Computed values

Zr3Al3Si2 in P-62m by DFT (r2SCAN) -> DOS at EF 0.48 per eV per atom
La3PtGa5 in P-62m by DFT (r2SCAN) -> lattice parameter a 7.293 Å, c-axis lattice parameter 4.417 Å, ρ_calc 7.839 g/cm3, mean distance to the closest neighbouring atom 2.871 Å